Calculated properties

Ru2MoGa in Fm-3m, 99Ru Mössbauer spectrum
functional: r2SCAN
Ru IS vs. Ru metal: -0.35 mm/s
electric quadrupole interaction parameter eQV_zz for ruthenium: 0.02 mm/s
principal EFG component V<sub>zz</sub> at the Ru site: 0.24 ×10²¹ V/m²
η<sub>Q</sub>(Ru): 0.00